Calculated properties

crystal & space group & functional & remark & magnetic moment per atom [μ_B/atom] \\
\hline
rhombohedral DyKTe2 & No. 166 & r²SCAN & - & 1.23 \\
TaMn2Pt & P4/mmm & r²SCAN & - & 1.23 \\
monoclinic Ag2Ga3Mg2NaS8 & No. 3 & HSE06 & - & 0.00 \\
tetragonal As2Fe2Lu2N6Nb2SSr3 & No. 107 & r²SCAN & - & 0.00 \\
tetragonal Cs2F4Mn & No. 139 & rSCAN & - & 0.71 \\
tetragonal CoRuSc6 & No. 139 & r²SCAN & - & 0.41 \\
triclinic Br2Cl4Mo2O & No. 2 & r2SCAN+rVV10 & - & 0.00 \\
TiHg & P4/mmm & r²SCAN & - & 0.00 \\
LiCuP6O16 & P1 & r2SCAN+rVV10 & - & 0.00 \\
monoclinic Al3Au9Sm2 & No. 15 & r²SCAN & 4f moments left out & 0.00 \\
monoclinic NbO6SnYb2 & No. 12 & r²SCAN & - & 0.10 \\
hexagonal MoN6Ti5 & No. 189 & PBEsol & - & 0.16 \\
Fe6Mn2Co & R-3 & vdW-DF2 & - & 1.92 \\
orthorhombic K2O5PuRb & No. 71 & r2SCAN+U & - & 0.00 \\
orthorhombic Co2La5Te2 & No. 63 & r2SCAN+rVV10 & - & 0.00 \\
trigonal Br6NpTlV & No. 163 & r2SCAN+U+rVV10 & - & 0.00 \\